When tetragonal La4Ag3O4S4 in No. 121 is calculated with r²SCAN, the reflectance (λ = 450 nm) is 19 %, the reflectance (λ = 550 nm) is 17 %, the reflectance (λ = 633 nm) is 16 % and the reflectance (λ = 650 nm) is 16 %.

When La5In4Ge in P4/mmm is calculated with r²SCAN, the reflectance (λ = 450 nm) is 57 %, the reflectance (λ = 550 nm) is 60 %, the reflectance (λ = 633 nm) is 59 % and the reflectance (λ = 650 nm) is 59 %.

We ran r²SCAN on rhombohedral Sc4Rh2ZnGa in No. 166 and found that its reflectance (λ = 450 nm) is 39 %, its reflectance (λ = 550 nm) is 28 %, its reflectance (λ = 633 nm) is 37 % and its reflectance (λ = 650 nm) is 40 %.

When Sr2Pd6InSi in C2/m is calculated with r²SCAN, the reflectance (λ = 450 nm) is 54 %, the reflectance (λ = 550 nm) is 51 %, the reflectance (λ = 633 nm) is 49 % and the reflectance (λ = 650 nm) is 49 %.

We ran r²SCAN on tetragonal DyNiB4 in No. 139 and found that its reflectance (λ = 450 nm) is 43 %, its reflectance (λ = 550 nm) is 48 %, its reflectance (λ = 633 nm) is 50 % and its reflectance (λ = 650 nm) is 51 %.

We ran r²SCAN on orthorhombic NbNi2B4 in No. 71 and found that its reflectance (λ = 450 nm) is 45 %, its reflectance (λ = 550 nm) is 51 %, its reflectance (λ = 633 nm) is 53 % and its reflectance (λ = 650 nm) is 54 %.

We ran r²SCAN on hexagonal BaZnSi in No. 194 and found that its reflectance (λ = 450 nm) is 36 %, its reflectance (λ = 550 nm) is 31 %, its reflectance (λ = 633 nm) is 42 % and its reflectance (λ = 650 nm) is 44 %.

When tetragonal Mg10AuBi4 in No. 87 is calculated with r2SCAN+rVV10, the reflectance (λ = 450 nm) is 43 %, the reflectance (λ = 550 nm) is 51 %, the reflectance (λ = 633 nm) is 48 % and the reflectance (λ = 650 nm) is 48 %.

When NiAuIn2 in Imm2 is calculated with r²SCAN, the reflectance (λ = 450 nm) is 54 %, the reflectance (λ = 550 nm) is 57 %, the reflectance (λ = 633 nm) is 57 % and the reflectance (λ = 650 nm) is 59 %.

When tetragonal Ba2InSn7 in No. 115 is calculated with r²SCAN, the reflectance (λ = 450 nm) is 65 %, the reflectance (λ = 550 nm) is 62 %, the reflectance (λ = 633 nm) is 60 % and the reflectance (λ = 650 nm) is 60 %.

We ran r²SCAN on AcNiGa2 in Cmmm and found that its reflectance (λ = 450 nm) is 43 %, its reflectance (λ = 550 nm) is 46 %, its reflectance (λ = 633 nm) is 51 % and its reflectance (λ = 650 nm) is 52 %.

We ran r²SCAN on Mg2SnN in R-3m and found that its reflectance (λ = 450 nm) is 61 %, its reflectance (λ = 550 nm) is 58 %, its reflectance (λ = 633 nm) is 63 % and its reflectance (λ = 650 nm) is 63 %.